Computed values

Q: What does r2SCAN give for Rb3La2InO6 [C2/m]?
A: The lanthanum electric field gradient (Vzz) is 20.7 ×10²¹ V/m², the asymmetry parameter of the electric field gradient at La is 0.00, the La quadrupolar coupling constant CQ (absolute value) is 103 MHz, the position of the highest-frequency peak in the lanthanum NQR spectrum is 22.1 MHz, the indium electric field gradient (Vzz) is 3.79 ×10²¹ V/m² and the asymmetry parameter of the electric field gradient at In is 0.03.

Q: What does r2SCAN give for Sc8SiAs3Te4 [R-3m]?
A: The silicon electric field gradient (Vzz) is 0.32 ×10²¹ V/m², the asymmetry parameter of the electric field gradient at Si is 0.00, the arsenic electric field gradient (Vzz) is 0.19 ×10²¹ V/m², the asymmetry parameter of the electric field gradient at As is 0.51, the As quadrupolar coupling constant CQ (absolute value) is 1.45 MHz and the position of the highest-frequency peak in the arsenic NQR spectrum is 0.759 MHz.

Q: What does r2SCAN give for V3PtN [Pmmm]?
A: The nitrogen electric field gradient (Vzz) is -1.37 ×10²¹ V/m², the asymmetry parameter of the electric field gradient at N is 0.73, the N quadrupolar coupling constant CQ (absolute value) is 0.676 MHz and the position of the highest-frequency peak in the nitrogen NQR spectrum is 0.630 MHz.

Q: What does r2SCAN+rVV10 give for C36H30Ge2O2 [P-1]?
A: The germanium electric field gradient (Vzz) is 14.9 ×10²¹ V/m², the asymmetry parameter of the electric field gradient at Ge is 0.07, the Ge quadrupolar coupling constant CQ (absolute value) is 70.4 MHz, the position of the highest-frequency peak in the germanium NQR spectrum is 11.7 MHz, the oxygen electric field gradient (Vzz) is 28.2 ×10²¹ V/m² and the asymmetry parameter of the electric field gradient at O is 0.60.

Task: estimate the r2SCAN result for Sc6ZnBi2 [P-62m].
Answer: zinc electric field gradient (Vzz) -3.48 ×10²¹ V/m², asymmetry parameter of the electric field gradient at Zn 0.00, Zn quadrupolar coupling constant CQ (absolute value) 10.3 MHz, position of the highest-frequency peak in the zinc NQR spectrum 3.08 MHz, bismuth electric field gradient (Vzz) 3.74 ×10²¹ V/m² and asymmetry parameter of the electric field gradient at Bi 0.00

Task: estimate the r2SCAN result for RhIrB [P21/m].
Answer: rhodium electric field gradient (Vzz) -2.09 ×10²¹ V/m², asymmetry parameter of the electric field gradient at Rh 0.54, asymmetry parameter of the electric field gradient at B 0.01, B quadrupolar coupling constant CQ (absolute value) 0.499 MHz and position of the highest-frequency peak in the boron NQR spectrum 0.249 MHz

Q: What does r2SCAN give for TaNb4Pt [P21/m]?
A: The tantalum electric field gradient (Vzz) is 13.4 ×10²¹ V/m², the Ta quadrupolar coupling constant CQ (absolute value) is 1027 MHz and the position of the highest-frequency peak in the tantalum NQR spectrum is 219 MHz.

Q: What does r2SCAN give for La8NiRh2C [P2/m]?
A: The carbon electric field gradient (Vzz) is 0.37 ×10²¹ V/m² and the asymmetry parameter of the electric field gradient at C is 0.41.

Task: estimate the r2SCAN result for NaTlSiF6 [P312].
Answer: sodium electric field gradient (Vzz) 1.12 ×10²¹ V/m², asymmetry parameter of the electric field gradient at Na 0.00, Na quadrupolar coupling constant CQ (absolute value) 2.82 MHz, position of the highest-frequency peak in the sodium NQR spectrum 1.41 MHz, thallium electric field gradient (Vzz) -4.85 ×10²¹ V/m² and asymmetry parameter of the electric field gradient at Tl 0.00

Task: estimate the r2SCAN+rVV10 result for Cs5RbBi2 [P-6m2].
Answer: rubidium electric field gradient (Vzz) 7.62 ×10²¹ V/m², asymmetry parameter of the electric field gradient at Rb 0.00, Rb quadrupolar coupling constant CQ (absolute value) 24.6 MHz and position of the highest-frequency peak in the rubidium NQR spectrum 12.3 MHz

Task: estimate the r2SCAN+U result for CoV3O8 [P1].
Answer: cobalt electric field gradient (Vzz) -0.48 ×10²¹ V/m², asymmetry parameter of the electric field gradient at Co 0.36, Co quadrupolar coupling constant CQ (absolute value) 4.86 MHz and position of the highest-frequency peak in the cobalt NQR spectrum 1.03 MHz

Q: What does r2SCAN+rVV10 give for La2Te2S [Ibam]?
A: The lanthanum electric field gradient (Vzz) is -9.53 ×10²¹ V/m², the asymmetry parameter of the electric field gradient at La is 0.33, the La quadrupolar coupling constant CQ (absolute value) is 47.5 MHz, the position of the highest-frequency peak in the lanthanum NQR spectrum is 10.1 MHz, the tellurium electric field gradient (Vzz) is -6.28 ×10²¹ V/m² and the asymmetry parameter of the electric field gradient at Te is 0.53.

Task: estimate the r2SCAN result for Zr3CoNiPdAl3 [P-6].
Answer: palladium electric field gradient (Vzz) 17.3 ×10²¹ V/m², asymmetry parameter of the electric field gradient at Pd 0.00, Pd quadrupolar coupling constant CQ (absolute value) 276 MHz, position of the highest-frequency peak in the palladium NQR spectrum 82.7 MHz, aluminum electric field gradient (Vzz) 0.94 ×10²¹ V/m² and asymmetry parameter of the electric field gradient at Al 0.53

Task: estimate the r2SCAN result for Sc2Ru3Ir [P6_3/mmc].
Answer: scandium electric field gradient (Vzz) 0.09 ×10²¹ V/m², asymmetry parameter of the electric field gradient at Sc 0.00, Sc quadrupolar coupling constant CQ (absolute value) 0.494 MHz and position of the highest-frequency peak in the scandium NQR spectrum 0.106 MHz

Q: What does r2SCAN+rVV10 give for AlPoBr [P2_1/c]?
A: The aluminum electric field gradient (Vzz) is -0.72 ×10²¹ V/m², the asymmetry parameter of the electric field gradient at Al is 0.92, the Al quadrupolar coupling constant CQ (absolute value) is 2.54 MHz, the position of the highest-frequency peak in the aluminum NQR spectrum is 0.680 MHz, the polonium electric field gradient (Vzz) is -22.9 ×10²¹ V/m² and the asymmetry parameter of the electric field gradient at Po is 0.81.

Task: estimate the r2SCAN result for Sr2Pd3Al4Si [P-4m2].
Answer: strontium electric field gradient (Vzz) 2.78 ×10²¹ V/m², asymmetry parameter of the electric field gradient at Sr 0.87, Sr quadrupolar coupling constant CQ (absolute value) 20.5 MHz, position of the highest-frequency peak in the strontium NQR spectrum 3.19 MHz, silicon electric field gradient (Vzz) -4.19 ×10²¹ V/m² and asymmetry parameter of the electric field gradient at Si 0.00